DFT results

When the Zn0.625Cd0.375Se–MgS0.75Te0.25 heterointerface on a (001) Zn0.625Cd0.375Se substrate is calculated with HSE06 + SOC, the conduction band offset of the second layer with respect to the first layer is 0.913 eV, the valence band offset of the first layer with respect to the second layer is 0.337 eV, the calculated band gap of the first layer is 1.85 eV and the calculated band gap of the second layer is 3.10 eV.

We ran HSE06 + SOC on the In0.75Al0.25As–In0.6875Al0.3125As0.125P0.875 heterointerface on a (001) InP substrate and found that its conduction band offset of the second layer with respect to the first layer is 0.479 eV, its valence band offset of the first layer with respect to the second layer is 0.375 eV, its calculated band gap of the first layer is 0.878 eV and its calculated band gap of the second layer is 1.732 eV.

We ran a dielectric-dependent hybrid + SOC on the PbHf0.75Ti0.25O3–SrSnO3 heterointerface on a (001) KTaO3 substrate (remark: this method failed a lab check: barrier for electrons) and found that its conduction band offset of the second layer with respect to the first layer is -0.059 eV.

When In0.1875Al0.8125Sb/In0.5625Al0.125Ga0.3125As on GaSb(110) is calculated with HSE06 + SOC, the conduction band offset of the second layer with respect to the first layer is -1.308 eV, the valence band offset of the first layer with respect to the second layer is 0.319 eV, the calculated band gap of the first layer is 1.187 eV and the calculated band gap of the second layer is 0.198 eV.

We ran HSE06 + SOC on the Al0.6875Ga0.3125Sb–AlSb heterointerface on a (110) AlSb substrate and found that its conduction band offset of the second layer with respect to the first layer is 0.056 eV, its valence band offset of the first layer with respect to the second layer is 0.158 eV, its calculated band gap of the first layer is 1.329 eV and its calculated band gap of the second layer is 1.543 eV.

We ran HSE06 + SOC on the InAs0.625P0.375–In0.1875Al0.8125As heterointerface on a (001) InP substrate and found that its conduction band offset of the second layer with respect to the first layer is 0.776 eV, its valence band offset of the first layer with respect to the second layer is 0.280 eV, its calculated band gap of the first layer is 0.697 eV and its calculated band gap of the second layer is 1.753 eV.

When the AlN–In0.0625Al0.625Ga0.3125N heterointerface on a (0001) AlN substrate is calculated with HSE06 + SOC, the conduction band offset of the second layer with respect to the first layer is -0.904 eV, the calculated band gap of the first layer is 5.636 eV and the calculated band gap of the second layer is 4.305 eV.

When In0.4375Al0.125Ga0.4375As/In0.5625Ga0.4375As0.875P0.125 on InP(001) is calculated with HSE06 + SOC, the conduction band offset of the second layer with respect to the first layer is -0.127 eV, the valence band offset of the first layer with respect to the second layer is -0.003 eV, the calculated band gap of the first layer is 0.837 eV and the calculated band gap of the second layer is 0.707 eV.

When AlP/Al0.5Ga0.5As0.25P0.75 on GaP(110) is calculated with HSE06 + SOC, the conduction band offset of the second layer with respect to the first layer is 0.264 eV, the valence band offset of the first layer with respect to the second layer is -0.531 eV, the calculated band gap of the first layer is 2.193 eV and the calculated band gap of the second layer is 1.926 eV.

When the AlP0.1875Sb0.8125–GaSb heterointerface on a (001) GaSb substrate is calculated with HSE06 + SOC, the conduction band offset of the second layer with respect to the first layer is -0.184 eV, the valence band offset of the first layer with respect to the second layer is -0.534 eV, the calculated band gap of the first layer is 1.31 eV and the calculated band gap of the second layer is 0.589 eV.

When the Si0.5Ge0.5–Si0.25Ge0.75 heterointerface on a (001) Si0.25Ge0.75 substrate is calculated with HSE06 + SOC, the conduction band offset of the second layer with respect to the first layer is 0.258 eV, the valence band offset of the first layer with respect to the second layer is -0.159 eV, the calculated band gap of the first layer is 0.826 eV and the calculated band gap of the second layer is 0.925 eV.

When the KTaO3–K0.5Na0.5NbO3 heterointerface on a (001) K0.5Na0.5NbO3 substrate is calculated with a dielectric-dependent hybrid + SOC (remark: this method failed a lab check: barrier for electrons), the conduction band offset of the second layer with respect to the first layer is -0.549 eV.